When Vac(Mo)–Cl(S) in molybdenite (MoS₂) [P6₃/mmc] is calculated with DFT-HSE06 (remark: Cl_S–v_Mo(-3) may not be converged; shallow levels aren't counted), the most negative thermodynamically stable charge state is -3 e.

When a Mg(Si) center in α-quartz SiO₂ is calculated with DFT-HSE06 (remark: shallow levels aren't counted), the most negative thermodynamically stable charge state is -2 e.